First-principles data

With HSE06, we obtain for the FeNaK2O3 (111) surface in Cmme, #67 (top layer KNa, then O, from the bulk band edges) a surface electron affinity of 0.08 eV. With HSE06, we obtain for the Nb2Cs3Br9 (10-10) surface in P63/mmc, #194 (top layer Br, then half a layer of Cs and 4 Br, from the bulk band edges) a surface electron affinity of 3.49 eV. Calculations on the (110) surface of MgMnBi2S4Br2 in C2/m (11.1 Å film) with PBEsol (remark: not the ground state) yield a surface electron affinity of 4.29 eV. Calculations on the VGaO4 (001) surface in C2/m, #12 (18.6 Å thick) with optB88-vdW yield a surface electron affinity of 4.78 eV. With PBEsol, we obtain for the AlInSbAs (11-20) surface in P3m1, #156 (8.6 Å thick) a surface electron affinity of 3.91 eV. Calculations on the InScTe2 (11-20) surface in R-3m, #166 (10.4 Å thick) with r²SCAN yield a surface electron affinity of 3.86 eV. With HSE06, we obtain for the double perovskite WMgBa2O6 (100) surface (top layer half a layer of Ba, then O, from the bulk band edges) a surface electron affinity of 0.25 eV. Calculations on a 2D sheet of Hf3S5Te in P31m, #157 (2 monolayers) with r²SCAN (remark: doubtful) yield a surface electron affinity of 4.95 eV. Calculations on the (11-20) surface of Pb2CdSnTe4 in R3m (8.9 Å film) with HISS yield a surface electron affinity of 3.86 eV. With r²SCAN, we obtain for the HgP2 (001) surface in P43212, #96 (4.9 Å thick) a surface electron affinity of 3.53 eV. With r²SCAN, we obtain for the (101) surface of Ba(NO3)Cl in Pnma (ending in 3 O over Ba, from the bulk band edges) a surface electron affinity of 3.17 eV. Calculations on the (120) surface of PtSnS in Pca21 (ending in Pt over Sn2S2, from the bulk band edges) with HSE06 yield a surface electron affinity of 4.53 eV. Calculations on the ZrHf3O8 (001) surface in I-42m, #121 (top layer 2 O, then 2 Hf, from the bulk band edges) with HSE06 yield a surface electron affinity of 2.91 eV. Calculations on the Zn2TeSe (102) surface in I-42d, #122 (top layer Zn, then Zn2Te2Se2, from the bulk band edges) with r²SCAN+rVV10 yield a surface electron affinity of 3.84 eV. Calculations on the AlGa3Cu4Se8 (112) surface in P1, #1 (top layer Cu2Ga2Se4, then Cu2GaAlSe4, from the bulk band edges) with r²SCAN yield a surface electron affinity of 4.34 eV. With r²SCAN+rVV10, we obtain for the (110) surface of AgGaGeSe4 in I-4 (ending in half a plane of Se over Ge, from the bulk band edges) a surface electron affinity of 4.34 eV.